Calculated properties

With DFT (r2SCAN), we obtain for La2Cu7Al3 (P2/m) a CIE L* of 76, a CIE 1976 a* coordinate of 5, a b* of -1 and a chroma C* of 5.
Calculations on Ca2MnTiO6 (I4/m) with r²SCAN+U yield a hull distance of 13 meV atom⁻¹ and a mass per unit volume of 4.31 g cm⁻³.
Calculations on ScAgZnSn (Pmmm) with DFT (r2SCAN) yield a bulk resistivity times mean free path along the axis where the product is largest of 13.4 ×10⁻¹⁶ Ω m².
Calculations on FeRhIr3 (P-1) with DFT (r2SCAN) yield a first-neighbor distance r(Fe–Ir) of 2.63 Å, an Ir–Ir nearest-neighbor distance of 2.64 Å and a first-neighbor distance r(Rh–Ir) of 2.64 Å.
With r²SCAN shifted to the HSE06 gap + SOC, we obtain for NaBiWMoO8 (I-4) an ordinary refractive index at 589 nm of 2.34 and an index of refraction for c-polarized light (589 nm) of 2.27.
Calculations on Ta2Ga3 (C2/m) with DFT (r2SCAN) yield an imaginary part of the interband dielectric function at 0.5 eV of 21, an imaginary part of the interband dielectric function at 0.75 eV of 32, an imaginary part of the interband dielectric function at 1 eV of 29, an imaginary part of the interband dielectric function at 1.25 eV of 26, an imaginary part of the interband dielectric function at 1.5 eV of 26 and an imaginary part of the interband dielectric function at 2 eV of 22.
Calculations on KYbBi (P4/nmm) with r²SCAN+rVV10 yield an average electron effective mass of 0.61 m₀.
With DFT (r2SCAN), we obtain for K3Sc2US6 (C2/m) a calculated VBM–CBM gap of 0.26 eV.
Calculations on Li on Al's site next to a vacancy of N in wurtzite AlN (P63mc) with hybrid DFT (HSE06) yield a binding energy E_b for (Li_Al-V_N)•• formed from Li_Al× + V_N•• (energy released on pairing) of 2.74 eV, a binding energy E_b for (Li_Al-V_N)• formed from Li_Al× + V_N• (energy released on pairing) of 3.35 eV, a binding energy E_b for (Li_Al-V_N)× formed from Li_Al′ + V_N• (energy released on pairing) of 2.51 eV, a binding energy E_b for (Li_Al-V_N)′ formed from Li_Al′′ + V_N• (energy released on pairing) of 2.25 eV and a binding energy E_b for (Li_Al-V_N)′′ formed from Li_Al′′ + V_N× (energy released on pairing) of 1.03 eV.
Calculations on rubidium ozonide (P2_1/c) with DFT (r2SCAN) yield an avg. on-site spring constant k of Rb of 36 N/m and an avg. on-site spring constant k of O of 260 N/m.
Calculations on Ca2Rh4IrB4 (Fmmm) with DFT (r2SCAN) yield a Re ε_r at 633 nm wavelength of -0.13 and an imaginary part of the dielectric function at 633 nm of 21.
Calculations on HfMnRuPt (F-43m) with DFT (r2SCAN) yield an unscreened Drude ħω_p of 3.06 eV, a lowest plasmon frequency of 14.18 eV, a solar absorptance at zero transmittance of 45 %, a VLT (10 nm film) of 25 % and an average interband ε₂ between 800 and 2500 nm of 39.
Calculations on CsSiTe3 (Cc) with r²SCAN+rVV10 yield an average Bader charge of Cs of 0.78 e, an average Bader charge of Si of 0.88 e and an average Bader charge of Te of -0.56 e.
With r²SCAN+rVV10, we obtain for a neutral In vacancy in InTe (Fm-3m) (In-rich) a defect formation enthalpy ΔH_f of 0.23 eV.
With DFT (PBEsol), we obtain for K2NaSbO4 (I-4) a frequency of the lowest Γ-point optical mode (negative values denote imaginary frequencies) of 39.05 cm⁻¹, an ε_∞ (isotropic average) of 2.781, a long-wavelength refractive index n_∞ averaged over polarisation directions of 1.668 and a Δn (n_e − n_o) of -0.007.
With HSE06 + SOC, we obtain for hole carriers in ordered Mg0.25Cd0.25Zn0.5Te (I-42m) a S (300 K, doping 1e+18 cm⁻³) of 464 uV/K, a S (300 K, doping 1e+19 cm⁻³) of 277 uV/K, a S (300 K, doping 1e+20 cm⁻³) of 118 uV/K and a S (300 K, doping 1e+21 cm⁻³) of 34 uV/K.
With DFT (r2SCAN), we obtain for Nb3NiB7 (Cmcm) a bulk resistivity times mean free path along the axis where the product is largest of 15.0 ×10⁻¹⁶ Ω m².
With optB88-vdW, we obtain for hR24-tungsten triboride a volume per atom of 9.3 Å³/atom.
Calculations on C11H18Cl2N4OPdS (P-1) with hybrid DFT (HSE06) yield a calculated min. direct gap of 4.66 eV and a calculated E_g^SOC of 4.66 eV.
Calculations on rhodium(III) oxide hydroxide (R3m) with r²SCAN+rVV10 yield a mass per unit volume of 6.15 g cm⁻³ and an E_coh per atom of 4.46 eV atom⁻¹.
With DFT (r2SCAN), we obtain for GaAl4Sb5 (Imm2) a frequency of the lowest Γ-point optical mode (negative values denote imaginary frequencies) of 53.45 cm⁻¹, a κ_l,avg (300 K) of 38.03 W/m-K and a direction-averaged lattice contribution to the thermal conductivity at room temperature with every element isotopically pure of 38.89 W/m-K.
Calculations on ordered HfSe0.5S1.5 (P-3m1) with r²SCAN+rVV10 and r²SCAN yield an electron Fröhlich parameter α_e of 1.26, a binding energy of the electron polaron of 40 meV, an effective mass of the electron polaron of 0.65 m₀, a Frohlich coupling strength for holes of 1.74, a hole-polaron binding energy E_b of 58 meV and a h⁺ polaron eff. mass of 1.3 m₀.
With DFT (r2SCAN), we obtain for CaRuRhP2 (I-4m2) a plasma frequency of 3.86 eV, a square root of the mean-square Fermi velocity of 5.04 ×10⁵ m/s, a resistivity–mean free path product (ρλ) of 17.9 ×10⁻¹⁶ Ω m², a lowest free-carrier plasma energy of 3.61 eV, an ω_p,max of 4.32 eV and a product of bulk resistivity and mean free path (ρ_0λ) along the optimal axis of 15.6 ×10⁻¹⁶ Ω m².
Calculations on a Li_Hg center in HgBeS2 (I-42d) (at the allowed chemical potentials that minimize its formation energy) with r²SCAN with HSE06 band edges yield a formation energy in the -1 charge state with the Fermi level at the valence band maximum of 1.09 eV.
Calculations on Ca2Pd3CuGe4 (P-4m2) with DFT (r2SCAN) yield a bulk resistivity times mean free path along the axis where the product is largest of 28.5 ×10⁻¹⁶ Ω m².
With r²SCAN+U, we obtain for nickel(II) niobate (P4_2/mnm) a density-of-states mass of conduction electrons of 3.5 m₀, a N_c at room temperature of 1.6e+20 cm⁻³, a ΔE to next CB (same spin) of 0.01 eV, a m_h of 2.2 m₀, a hole density-of-states effective mass of 2.1 m₀ and an effective DOS N_v (T = 300 K) of 7.5e+19 cm⁻³.
With r²SCAN+rVV10, we obtain for a fcc Ag(100)/tetragonal YPO4(100) junction, lattice match 2 a shortest interatomic distance across the interface of 2.31 Å and an interface dipole Δ of 0.0816 eV.
With DFT (r2SCAN), we obtain for TiV2W (Fm-3m) a Curie transition temperature of 314 K, a mean-field transition temperature T_MF of 356 K, a Weiss constant θ of 356 K and a total magnon bandwidth W_mag of 282 meV.
Calculations on Pb4S3 (C2/m) with DFT (PBEsol) yield a calculated VBM–CBM gap of 0.00 eV.
With r²SCAN+rVV10, we obtain for amorphous Bi61Ta39 oxide (remark: a learned potential made the glass; this method failed its lab check; its conductivities tend to be low) a vibrational thermal conductivity at 100 K in the Allen–Feldman model of 0.301 W/m-K, a vibrational thermal conductivity at 150 K in the Allen–Feldman model of 0.400 W/m-K, a vibrational thermal conductivity at 200 K in the Allen–Feldman model of 0.474 W/m-K, a vibrational thermal conductivity at 250 K in the Allen–Feldman model of 0.527 W/m-K, a vibrational thermal conductivity at 400 K in the Allen–Feldman model of 0.613 W/m-K and a vibrational thermal conductivity at 500 K in the Allen–Feldman model of 0.639 W/m-K.
With a dielectric-dependent hybrid + SOC, we obtain for SrZrO3/SrZr0.75Hf0.25O3 on SrZrO3(001) a hole barrier from SrZrO3 into SrZr0.75Hf0.25O3 of 0.002 eV, a calculated band gap E_g of SrZrO3 of 5.925 eV and a calculated band gap E_g of SrZr0.75Hf0.25O3 of 6.027 eV.
With DFT (r2SCAN), we obtain for SrW6S8 (R-3) a plasma frequency of 1.32 eV, a square root of the mean-square Fermi velocity of 1.49 ×10⁵ m/s, a resistivity–mean free path product (ρλ) of 48.0 ×10⁻¹⁶ Ω m², a lowest free-carrier plasma energy of 1.29 eV, an ω_p,max of 1.38 eV and a product of bulk resistivity and mean free path (ρ_0λ) along the optimal axis of 43.9 ×10⁻¹⁶ Ω m².